Calculated properties

crystal  symmetry  system  functional  remark  result  observed
monoclinic thallium silver vanadium oxide (TlAgV2O6)  C2/c  electrons in the conduction band  r²SCAN + spin-orbit coupling  The electrons are so heavy that they may hop rather than move in bands, which the calculation assumes  S (900 K, doping 1e+18 cm⁻³) -857 μV K⁻¹; S (900 K, doping 1e+19 cm⁻³) -659 μV K⁻¹; S (900 K, doping 1e+20 cm⁻³) -461 μV K⁻¹; S (900 K, doping 1e+21 cm⁻³) -262 μV K⁻¹  -
tetragonal Ir4Zn5 intermetallic  I4/mmm  -  DFT-r2SCAN  -  computed electronic band gap 0.00 eV  -
scheelite-type SrZnF4  -  Li_Sr, at the allowed chemical potentials that minimize its formation energy  r²SCAN with HSE06 band edges  -  formation energy (EF = Eg/2) -0.21 eV  -
monoclinic CaSbF5  C2/c  -  DFT-r2SCAN  -  E_form -3.16 eV/atom  -
tetragonal ordered Mg0.2Cd0.8Se  I-4  -  DFT-HSE06  -  computed electronic band gap 1.94 eV  -
tiemannite (HgSe)  -  -1% [111] uniaxial strain  r²SCAN+rVV10  -  computed electronic band gap 0.00 eV  unstrained HgSe (F-43m): band gap = 0.0 eV (zero-gap material)
BiNiF6  R-3  Mn substituting for Ni, 1 in 4  r²SCAN+rVV10  -  substitution energy E_sub -4.30 eV  -
monoclinic Sb2Te3  C2/m  (20-1)-oriented surface, outermost layer Te, subsurface Sb, from the bulk band edges  r²SCAN+rVV10  -  surface ionisation energy 4.60 eV  -
rhombohedral SbAsTeSe2  R3m  Sn_Sb  r²SCAN+rVV10 with HSE06 band edges  -  (1+/1-) thermodynamic transition level above the valence band edge 0.16 eV; (1+/1-) thermodynamic transition level below the conduction band edge 0.32 eV  -
tetragonal calcium cadmium hydride (Ca2CdH6)  I4/mmm  -  DFT-r2SCAN  -  E_form -0.31 eV/atom  -
triclinic ordered PbHg2Se1.5S1.5  P1  +1% isotropic strain within the (001) plane  BEEF-vdW  doubtful: it relaxed to a cell whose proportions differ from the given one's by over 8%  computed minimum direct energy gap 1.319 eV  -
triclinic C8H12BClN4Se2Zn  P-1  -  r²SCAN+rVV10  -  2p-projected electron count per N site in the occupied bands 3.3; VBM-referenced center of mass of the occupied N 2p partial DOS -6.50 eV; 1s-projected electron count per H site in the occupied bands 0.7; VBM-referenced center of mass of the occupied H 1s partial DOS -6.10 eV; 4p-projected electron count per Se site in the occupied bands 4.4; VBM-referenced center of mass of the occupied Se 4p partial DOS -2.31 eV  -
orthorhombic Mg2CdTeSe2  Cmc2_1  -  the RPA on the rivals' mixture (on r²SCAN's orbitals)  -  energy relative to the competing phase assemblage in the random-phase approximation 51 meV atom⁻¹  -
monoclinic Cu2Ge(PO4)2(OH)2·4H2O  P2_1/c  -  DFT-r2SCAN  -  shear modulus 28.1 GPa; elastic modulus 67.4 GPa; Poisson ratio (ν) 0.20; mass per unit volume 3.09 g cm⁻³; bulk modulus (K) 33.5 GPa; universal elastic anisotropy (AU) 1.5  -
orthorhombic barium samarium cobalt oxide (BaSm2CoO5)  Immm  -  DFT-HSE06  4f levels left out  computed electronic band gap 3.09 eV  -
Cs2Sr(N3)4  Cmcm  -  r²SCAN shifted to the HSE06 gap  -  refractive index along the a axis at 589 nm 2.11; refractive index at 589 nm for light polarized along b 1.68; index of refraction along c at a wavelength of 589 nm 1.67  -
monoclinic Hf8Co2Pt intermetallic  C2/m  -  DFT-r2SCAN  -  Im ε_inter at ħω = 3 eV 17; Im ε_inter at ħω = 5 eV 9.7  -
rhombohedral sodium lanthanum actinium telluride (Na4LaAc3Te8)  R-3m  -  r²SCAN+rVV10  -  mean atomic volume 35.8 Å³ per atom  -
RbNaNpCl5  C2/c  -  r²SCAN+rVV10  -  E_form -2.30 eV/atom  -
Zr5Co2Bi2  Cmce  -  DFT-r2SCAN  -  6p-projected electron count per Bi site in the occupied bands 3.7; normalized first moment of the occupied Bi 6p projected density of states about EF -2.82 eV  -
Zr2CoNi3Si4  P-4m2  -  DFT-r2SCAN  -  electric field gradient Vzz at Zr 3.51 ×10²¹ V/m²; (Vxx − Vyy)/Vzz at the Zr site 0.16; magnitude of the Zr quadrupole coupling constant 14.9 MHz; highest nuclear quadrupole resonance frequency of zirconium 4.45 MHz; electric field gradient Vzz at Co -2.35 ×10²¹ V/m²; (Vxx − Vyy)/Vzz at the Co site 0.00  -
tetragonal CuInGeS4  I-4  -  DFT-r2SCAN  -  elastic modulus c11 62.8 GPa; elastic modulus c12 25.9 GPa; elastic modulus c13 38.9 GPa; elastic modulus c33 64.4 GPa; elastic modulus c44 34.9 GPa; elastic modulus c66 26.3 GPa  -
calcium selenide (100) (Fm-3m) deposited on LiAlSi(100) (F-43m)  -  -  r²SCAN+rVV10 with HSE06 band edges  -  valence-band offset (film minus the substrate) -2.20 eV; conduction-band offset (film minus the substrate) 0.18 eV  -
orthorhombic La2Au3Ga intermetallic  Pmm2  -  DFT-PBEsol  -  average DOS within approximately ±0.2 eV of the Fermi level 0.636 states/eV per atom; Hill shear modulus 28.08 GPa; Young's modulus E in the Hill approximation 75.76 GPa; VRH Poisson's ratio 0.349; aggregate compressional wave velocity VP 3.267 km s⁻¹; isotropic aggregate VS 1.574 km s⁻¹  -